SevenNet-0 (machine-learned potential) predicts that orthorhombic ordered W0.5Mo0.5Ge2 in Cmmm has a heat of formation of -0.12 eV per atom.
r²SCAN gives a (001)-oriented surface of orthorhombic Fe2MoB4 in Immm (top layer Fe, then B) an E_surf of 2.17 J/m^2.